DFT (r2SCAN) predicts that a neutral Ca vacancy in CaNi3 (R-3m) (site 6c at 0 0 0.14, Ca-rich) has a defect formation energy of 2.09 eV. DFT (r2SCAN) predicts that a neutral Ba vacancy in BaAg2GeS4 (I-42m) (Ba-rich) has a defect formation energy of 5.74 eV. DFT (r2SCAN) gives a neutral Ag-site vacancy (V(Ag)) in Ag3MnPd12 (P4/mmm) (2g site at (0, 0, 0.25), under Ag-rich conditions) a defect formation energy of 1.48 eV. DFT (r2SCAN) predicts that a neutral O-site vacancy (v(O)) (next to 1 Nb) in NbO5V (P4/nmm) (28-atom supercell, elemental reference states) has a defect formation energy of 4.63 eV. DFT (r2SCAN) predicts that a neutral interstitial F atom (F(i)) in MgNi2O4 (C2/m) (28-atom supercell, elemental reference states) has a defect formation energy of -1.35 eV. DFT (PBEsol) gives a neutral Al vacancy in Ta2MoAlN2 (P4/nmm) (48-atom cell, from the pure elements) (remark: doubtful) a defect formation energy of -0.24 eV. vdW-DF-C09 gives a neutral As vacancy (next to 6 Ca and 3 Cu) in CaCuAs (P31m) (27-atom cell, from the pure elements) (remark: doubtful: it includes the strain energy of another functional's geometry) a defect formation energy of 3.92 eV. DFT (PBEsol) gives a neutral interstitial O atom (O(i)) in PPt8Y2 (Cm) (33-atom supercell, elemental reference states) a defect formation energy of -1.45 eV. DFT (r2SCAN) predicts that a neutral O-site vacancy (V(O)) in OS3Zn4 (P-43m) (at the O-rich extreme) has a defect formation energy of 4.50 eV. r2SCAN+rVV10 gives a neutral Mo-site vacancy (V(Mo)) in BaMo3Te3 (P63/m) (at the Mo-rich extreme) a defect formation energy of 0.25 eV. DFT (r2SCAN) predicts that a neutral O-site vacancy (v(O)) in blossite (copper pyrovanadate) (16b position, fractional coordinates (0.1, 0.09, 0.7), oxygen-rich conditions) has a defect formation energy of 2.09 eV. r2SCAN+rVV10 predicts that a neutral S-site vacancy (V(S)) in BiLa3O2S4 (P21/m) (at the S-rich extreme) has a defect formation energy of 2.40 eV. DFT (PBEsol) gives a neutral Ba-site vacancy (V(Ba)) in As2BaMg2O8 (R-3) (52-atom supercell, elemental reference states) a defect formation energy of 10.82 eV. MACE-MPA-0 (machine-learned potential) gives a neutral Hf-site vacancy (V(Hf)) in Cu2Ga2HfNi2Ti (P-4m2) (32-atom supercell, elemental reference states) a defect formation energy of 0.68 eV. r2SCAN+rVV10 gives a neutral Te-site vacancy (V(Te)) in As2Ge5Te8 (P-3m1) (2d position, fractional coordinates 1/3, 2/3, 0.32, tellurium-rich environment) (remark: Another defect let the crystal relax to a form that is 7 meV per atom lower, so the crystal is unstable at 0 K, and these numbers are for the undistorted form) a defect formation energy of 1.44 eV. PET-OMat-S (machine-learned potential) gives a neutral S-site vacancy (V(S)) (site 3 of 6) in CdS6Te2Zn7 (P3m1) (48-atom supercell, elemental reference states) a defect formation energy of 3.29 eV.